First-principles data

Ni2GeO4 (Fd-3m) / r2SCAN+U, quasi-harmonic to first order, at constant pressure, with the electrons' part, if any / Cp(300 K) from r2SCAN+U 130.9 J/(mol K)